Formula & Symmetry & Method & Result \\
\hline
Li3Tm3ZrS8 & R-3m, rhombohedral & r²SCAN & electrons per atom (filled shells, Tm 5d) 1.8; electrons per atom (filled shells, Zr 4d) 2.5; electrons per atom (filled shells, S 3p) 4.8; band centre from the valence band top (filled shells, S 3p) -1.93 eV \\
EuInCl3 & Cmcm, orthorhombic & r2SCAN+rVV10 & electrons per atom (filled shells, Eu 5d) 0.9; band centre from the valence band top (filled shells, Eu 5d) -5.70 eV; electrons per atom (filled shells, Eu 4f) 7.0; band centre from the valence band top (filled shells, Eu 4f) -0.12 eV; electrons per atom (filled shells, In 5s) 1.9; band centre from the valence band top (filled shells, In 5s) -4.61 eV \\
Hf4AlGe & P4/mcc, tetragonal & r²SCAN & electrons per atom (filled shells, Ge 4p) 3.0; band centre from the Fermi level (filled shells, Ge 4p) -3.17 eV \\
C20H14I2N4O2 & P-1, triclinic & r2SCAN+rVV10 & electrons per atom (filled shells, N 2p) 3.5; band centre from the valence band top (filled shells, N 2p) -5.37 eV; electrons per atom (filled shells, I 5p) 4.6; band centre from the valence band top (filled shells, I 5p) -2.53 eV \\
C30H22 & P-1, triclinic & r2SCAN+rVV10 & electrons per atom (filled shells, C 2p) 3.1; band centre from the valence band top (filled shells, C 2p) -5.03 eV; electrons per atom (filled shells, H 1s) 0.7; band centre from the valence band top (filled shells, H 1s) -5.69 eV \\
TmHI2 & R3m, rhombohedral & r2SCAN+rVV10 & electrons per atom (filled shells, Tm 5d) 2.1; electrons per atom (filled shells, H 1s) 1.2; band centre from the valence band top (filled shells, H 1s) -2.85 eV; electrons per atom (filled shells, I 5p) 5.2; band centre from the valence band top (filled shells, I 5p) -2.10 eV \\
Sc2RhSi & Amm2 & r²SCAN & electrons per atom (filled shells, Sc 3d) 1.8; band centre from the Fermi level (filled shells, Sc 3d) -1.91 eV; electrons per atom (filled shells, Rh 4d) 8.4; band centre from the Fermi level (filled shells, Rh 4d) -2.59 eV; electrons per atom (filled shells, Si 3p) 3.2; band centre from the Fermi level (filled shells, Si 3p) -2.77 eV \\
Ag8Au4Ge & Pm, monoclinic & r²SCAN & electrons per atom (filled shells, Ge 4p) 3.0; band centre from the Fermi level (filled shells, Ge 4p) -3.82 eV \\